Calculated properties

Crystal	Method	Shortest distance across [Å]	Interface dipole [eV]
SnWO₄(010) (Pnna) covered by Pt(111) (Fm3̄m)	r2SCAN+rVV10	2.61	1.25